First-principles data

Q: What does LDA+SOC give for Ir1 Re3 (space group Pm3̄m) (+2% biaxial strain in the (001) plane, other dimensions held)?
A: The density of states within about 0.2 eV of the Fermi level is 0.778 states/eV per atom and the mean Fermi velocity is 5.048 10⁵ m/s.

Q: What does PBEsol give for Al2 Cu1 Fe2 Rh1 Ti2 (space group P4̄m2) (remark: doubtful)?
A: The density of states within about 0.2 eV of the Fermi level is 0.409 states/eV per atom.

Task: estimate the r2SCAN+rVV10 result for C1 Mo1 N1 Nb1 (space group R3m).
Answer: density of states within about 0.2 eV of the Fermi level 0.366 states/eV per atom and mean Fermi velocity 5.418 10⁵ m/s

Task: estimate the PBEsol result for WRu2Ir (space group Cmcm).
Answer: density of states within about 0.2 eV of the Fermi level 0.640 states/eV per atom, shear modulus (Hill average) 216.0 GPa, Young's modulus (Hill average) 539.9 GPa, Poisson's ratio (Hill average) 0.250, longitudinal speed of sound in a polycrystal 6.141 km/s and transverse speed of sound in a polycrystal 3.547 km/s

Task: estimate the HSE12s result for the (010) Ag1 Al3 Ga4 surface (space group C2/m) (4.3 Å film) (remark: doubtful).
Answer: density of states within about 0.2 eV of the Fermi level 0.335 states/eV per atom

Q: What does HSE06 give for CuAu2AgIn2 (space group R3m)?
A: The density of states within about 0.2 eV of the Fermi level is 0.367 states/eV per atom.

Q: What does LDA give for As1 C1 Nb3 (space group Cmcm) (on the lattice of V3CAs)?
A: The density of states within about 0.2 eV of the Fermi level is 0.447 states/eV per atom.

Task: estimate the r2SCAN result for Mo2 N1 (space group R3̄m) (at 8 GPa).
Answer: density of states within about 0.2 eV of the Fermi level 0.527 states/eV per atom and mean Fermi velocity 4.170 10⁵ m/s

Q: What does PBEsol give for AuSn (space group Pnma)?
A: The density of states within about 0.2 eV of the Fermi level is 0.443 states/eV per atom.

Task: estimate the r2SCAN result for the (110) Ca1 Cu2 Ga4 Y1 surface (space group Amm2) (5.3 Å film) (remark: doubtful).
Answer: density of states within about 0.2 eV of the Fermi level 0.554 states/eV per atom

Task: estimate the MS-B86bl result for Cu2 Sc1 Sn3 (space group P6/mmm) (on the lattice of ScCu2Al3).
Answer: density of states within about 0.2 eV of the Fermi level 0.430 states/eV per atom

Q: What does PBEsol give for NbVBr6 (space group Fm-3m) (at 3 GPa)?
A: The density of states within about 0.2 eV of the Fermi level is 0.624 states/eV per atom, the spin polarisation near the Fermi level is -20.08 % and the largest spin moment on one atom is 2.140 μB.

Task: estimate the PBEsol result for the (110) surface of Ti4RhAg (space group P4/mmm) (4.2 Å film).
Answer: density of states within about 0.2 eV of the Fermi level 1.671 states/eV per atom

Q: What does HSEsol give for Hf2 Sn1 (space group Cmmm) (+1% biaxial strain in the (100) plane)?
A: The density of states within about 0.2 eV of the Fermi level is 0.489 states/eV per atom, the energy relative to the unstrained cell is 1.846 meV/atom and the mean in-plane stress, positive in tension is 1.373 GPa.

Q: What does HISS give for N1 Ti1 (space group P6̄2m)?
A: The density of states within about 0.2 eV of the Fermi level is 0.301 states/eV per atom.

Task: estimate the LDA result for Co1 Cu1 Ni2 (space group P4/mmm) (on the lattice of CoPt2Cu).
Answer: density of states within about 0.2 eV of the Fermi level 1.097 states/eV per atom, mean Fermi velocity 2.726 10⁵ m/s, spin polarisation near the Fermi level -65.92 % and largest spin moment on one atom 1.839 μB

Q: What does MS-PBEl give for Sr6Pt2Au (space group P-31m) (remark: doubtful: the k-mesh, or the interpolation on it, may be too coarse)?
A: The density of states within about 0.2 eV of the Fermi level is 0.535 states/eV per atom.

Task: estimate the LDA result for B3 Re1 (space group R3̄m) (+3% biaxial strain in the (0001) plane, other dimensions held).
Answer: density of states within about 0.2 eV of the Fermi level 0.372 states/eV per atom

Q: What does PBEsol give for NaCl-type InTe?
A: The density of states within about 0.2 eV of the Fermi level is 0.461 states/eV per atom and the mean Fermi velocity is 10.11 10⁵ m/s.

Q: What does LDA give for Cr1 Sc1 W4 (space group Cm)?
A: The density of states within about 0.2 eV of the Fermi level is 0.729 states/eV per atom.

Task: estimate the r2SCAN result for Cr1 Fe1 V2 (space group Fm3̄m).
Answer: density of states within about 0.2 eV of the Fermi level 0.345 states/eV per atom and mean Fermi velocity 3.314 10⁵ m/s

Q: What does HSE06 give for the (100) Cu1 Sn2 surface (space group Pnma) (10.7 Å film)?
A: The density of states within about 0.2 eV of the Fermi level is 0.342 states/eV per atom.

Task: estimate the r2SCAN result for Cd1 Ni1 O1 S1 (space group P4/nmm).
Answer: density of states within about 0.2 eV of the Fermi level 0.510 states/eV per atom

Q: What does LDA (VWN) give for NbTiMo2 (space group F-43m)?
A: The density of states within about 0.2 eV of the Fermi level is 1.086 states/eV per atom and the mean Fermi velocity is 5.176 10⁵ m/s.

Task: estimate the LDA (VWN) result for SnGe (space group P-3m1) (+1.6% biaxial strain in the (0001) plane).
Answer: density of states within about 0.2 eV of the Fermi level 0.234 states/eV per atom and mean Fermi velocity 3.896 10⁵ m/s

Q: What does r2SCAN+rVV10 give for La2 N2 Ni1 (space group I4/mmm)?
A: The density of states within about 0.2 eV of the Fermi level is 0.227 states/eV per atom.

Q: What does HSE06 give for Cu2 In1 Mg3 (space group P4/mmm) (+0.75% biaxial strain in the (001) plane)?
A: The density of states within about 0.2 eV of the Fermi level is 0.278 states/eV per atom.

Task: estimate the PBEsol result for LaFeC2 (space group Cc).
Answer: density of states within about 0.2 eV of the Fermi level 0.643 states/eV per atom, spin polarisation near the Fermi level -68.96 % and largest spin moment on one atom 1.012 μB

Task: estimate the HISS result for Sr2CaCu (space group P4mm) (on the lattice of Sr2CaAu) (remark: doubtful).
Answer: density of states within about 0.2 eV of the Fermi level 0.865 states/eV per atom and mean Fermi velocity 3.039 10⁵ m/s

Q: What does PBEsol give for Mn2CoPb3 (space group Cmmm)?
A: The density of states within about 0.2 eV of the Fermi level is 1.012 states/eV per atom, the spin polarisation near the Fermi level is -19.85 % and the orbital moment of the most magnetic element is 0.066 μB.

Q: What does HSE06 give for Co1 Fe2 Ni1 Pt2 (space group P4mm)?
A: The density of states within about 0.2 eV of the Fermi level is 0.359 states/eV per atom, the spin polarisation near the Fermi level is -42.26 % and the largest spin moment on one atom is 3.509 μB.

Task: estimate the OFR2 result for C1 Ge2 Si2 (space group Imm2).
Answer: density of states within about 0.2 eV of the Fermi level 0.085 states/eV per atom